DFT results

Ga3IrLa (I4mm) by MACE-MPA-0 (machine-learned potential) => unit cell volume 204.2 Å³, number of formula units Z 2